## SmCrTeO₆ (space group P3̄1c, No. 163)
r²SCAN+U results
elastic shear modulus: 74.0 GPa
E-modulus: 192 GPa
Poisson's ratio σ: 0.30
density: 6.17 g cm⁻³
incompressibility K: 155 GPa
universal elastic anisotropy index: 0.63

## D022 Pd₃In
r2SCAN results
resistivity ρ_a at T = 300 K: 4.9 uOhm cm
ρ (I ∥ c) at 300 K: 3.7 uOhm cm